First-principles data

r²SCAN predicts that CeLi4P2 (R-3m) has an energy above hull (E_hull) of 18 meV atom⁻¹, a crystal binding energy relative to isolated atoms of 3.39 eV per atom, a N(E_F) of 0.29 per eV per atom, a bare Sommerfeld coefficient of 4.76 mJ/(mol K²) and a ρ of 3.26 g/cm^3.